Simulation summary

With DFT (PBEsol), we obtain for sulvanite-type Cu3NbSe4 a unit cell volume (Z = 1) of 175.1 Å³.
Calculations on VMoTe2Cl2 (space group P3m1) with r2SCAN+rVV10 yield a unit cell volume of 143.3 Å³ and a number of formula units Z of 1.
Calculations on TiRhP (space group F-43m) with r2SCAN meta-GGA yield a unit cell volume of 188.0 Å³ and a number of atoms in the cell of 12.
With rev-vdW-DF2, we obtain for Cu2MoSe4 (space group P-42m) a unit cell volume of 165.4 Å³, a number of atoms in the cell of 7 and a volume per atom of 23.62 Å³.
Calculations on Sc2O3 (space group R-3c) with DFT (PBE) yield a unit cell volume (hexagonal axes, 30 atoms) of 358.8 Å³.
Calculations on wurtz-stannite Li2CdGeO4 with r2SCAN meta-GGA yield a unit cell volume (16 atoms) of 185.6 Å³.
With GFN1-xTB (tight binding), we obtain for GaAl2P3 (space group P3m1) a unit cell volume (6 atoms) of 130.6 Å³.
Calculations on AgHg2InSe2S2 (space group Fmm2) with mBEEF yield a unit cell volume of 873.0 Å³ and a number of atoms in the cell of 32.
With r2SCAN+rVV10, we obtain for KNaGa2BiSb7 (space group Pmn21) a unit cell volume of 759.6 Å³ and a number of atoms in the cell of 24.
With r2SCAN+rVV10, we obtain for Nb2Ru (space group I4/mmm) a unit cell volume of 99.88 Å³ and a number of formula units Z of 2.
With r2SCAN meta-GGA, we obtain for Ag2HfSO6 (space group Fm-3m) a unit cell volume (Z = 4) of 418.0 Å³.
With r2SCAN meta-GGA, we obtain for Zr5CuBi3 (space group P63/mcm) a unit cell volume of 394.4 Å³ and a number of formula units Z of 2.
With rev-vdW-DF2, we obtain for 3R-MoTe2 a unit cell volume (hexagonal axes) of 231.7 Å³, a number of formula units Z of 3 and a volume per atom of 25.75 Å³.
With DFT (PBEsol), we obtain for zincblende CuBr a unit cell volume of 176.7 Å³ and a number of formula units Z of 4.
With optB88-vdW, we obtain for SnClI (space group Pnma) a unit cell volume (Z = 4) of 361.9 Å³.
Calculations on Cu2ZnHfS4 (space group I-4) with r2SCANh yield a unit cell volume (Z = 2) of 316.1 Å³.
With r2SCAN meta-GGA, we obtain for LiGaSeS (space group Cc) a unit cell volume (Z = 4) of 345.6 Å³.
Calculations on Sc5BN6 (space group P2/m) with MACE-MPA-0 (machine-learned potential) yield a unit cell volume (12 atoms) of 130.4 Å³ and a volume per atom of 10.86 Å³.
With Stillinger-Weber (force field), we obtain for CdZnS2 (space group Pna21) a unit cell volume of 355.1 Å³ and a number of formula units Z of 4.
With r2SCAN meta-GGA, we obtain for Li3Te2 (space group P4mm) a unit cell volume of 123.1 Å³ and a number of formula units Z of 1.
Calculations on ZnCd2Te3 (space group Cmc21) with PET-MAD-S 1.6+D3(BJ) (machine-learned potential) yield a unit cell volume (Z = 4) of 771.8 Å³.
With r2SCAN meta-GGA, we obtain for ScMn2Pd9 (space group P4/mmm) a unit cell volume of 181.6 Å³, a number of atoms in the cell of 12 and a volume per atom of 15.13 Å³.
Calculations on Ag2MoI4O14 (space group C2/c) with PBE0 yield a unit cell volume of 1291 Å³ and a number of atoms in the cell of 84.
Calculations on α-CdCrO4 with DFT (PBE) yield a unit cell volume (Z = 4) of 362.4 Å³.